- Cu₂Hf₄NaSi₄As₂Se₂Cl (I4/mmm): r2SCAN+rVV10 formation enthalpy -0.96 eV per atom
- Mg3ZnS4 (Pmn21): HSE06 theoretical Eg (direct) 4.25 eV